Simulation summary

[r2SCAN] Ta-Cu compound TaCu2 (space group No. 194): cell volume = 161.8 Å³, number of atoms in the cell = 12
[PBEsol] titanium molybdenum carbide TiMo2C2 (space group No. 164): unit-cell volume = 56.05 Å³, number of formula units Z = 1